According to r2SCAN, tetragonal RaZnAsF in #129 has a constant-volume specific heat capacity at 298 K of 0.248 J/g·K.
At the r2SCAN shifted to the HSE06 gap level, Ag3CuS2 in I41/a shows a calculated absorption onset relative to the band gap of 0.18 eV, a direct absorption onset at α = 10 μm⁻¹ of 2.63 eV, a direct contribution to the absorption coefficient at 589 nm of 0.62 per μm and a η_max of an ideal 0.5 μm thick solar cell (direct transitions only) of 18.0 %.
According to r2SCAN, monoclinic Na2Ba6Si4O15 in #14 has a mean Bader effective charge Q_B of Na of 0.88 e, a mean Bader effective charge Q_B of Ba of 1.61 e, a mean Bader effective charge Q_B of Si of 3.29 e and a mean Bader effective charge Q_B of O of -1.64 e.
At the r2SCAN+D4 level, trigonal Bi2S3 in #164 shows a net magnetic moment μ of 0.0 μ_B/atom.
According to r2SCAN+rVV10, monoclinic La4FeCl5 in #12 has a main component V_zz of the EFG tensor at Fe of 13.3 ×10²¹ V/m² and a Fe quadrupolar asymmetry parameter η_Q of 0.76.
At the r2SCAN level, amorphous Zr50N40Ta10 (remark: a learned potential made the glass; some cells are partly ordered) shows a harmonic lattice specific heat C_V at 100 K of 0.150 J/g·K, a harmonic lattice specific heat C_V at 150 K of 0.211 J/g·K, a harmonic lattice specific heat C_V at 200 K of 0.252 J/g·K, a harmonic lattice specific heat C_V at 250 K of 0.280 J/g·K, a harmonic lattice specific heat C_V at 300 K of 0.299 J/g·K and a harmonic lattice specific heat C_V at 400 K of 0.322 J/g·K.
At the r2SCAN+rVV10 with HSE06 band edges level, rhombohedral Ni3Se2 (10-11) deposited on rhombohedral Ba2PCl (10-14) (remark: this method failed a lab check: a barrier's change between two metals on one substrate) shows a Φ_Bn of 1.17 eV and a Φ_Bp of 0.65 eV.
At the r2SCAN level, trigonal AcAgSO6 in #149 shows a heat of formation of -1.5 eV atom⁻¹.
At the r2SCAN+rVV10 level, C10H10Br2O2 in Cc shows a bandgap pressure coefficient α_P of -130 meV/GPa, a calculated change in band gap per unit volumetric strain of 1.46 eV, a calculated rate of change of the minimum vertical gap with the natural logarithm of volume of 1.46 eV and an inverse volume compressibility of 11.2 GPa.
According to r2SCAN+rVV10, orthorhombic Rb3Li2CuZn3TeS5 in #44 has a calculated lowest direct bandgap of 1.28 eV.
According to r2SCAN+D3(BJ)-ATM, orthorhombic CdMgS2 in #31 (uniaxial strain ∥ [001]: +2.4%, transverse dimensions constant) has a lowest q = 0 optical phonon frequency ν_opt (minus sign if imaginary) of 50.07 1/cm, a mean electronic dielectric constant ε_∞ of 4.516 and an orientationally averaged refractive index in the long-wavelength limit of 2.125.
According to an independent-particle absorption spectrum (r2SCAN, shifted to HSE06's gap), monoclinic LiAgTiO3 in #12 (gap: HSE06, wavelength: 589, thickness: 500) has a calculated absorption onset relative to the band gap of 0.06 eV, a real part of the complex refractive index at 589 nm of 2.46 and a birefringence (λ = 589 nm) of 0.080.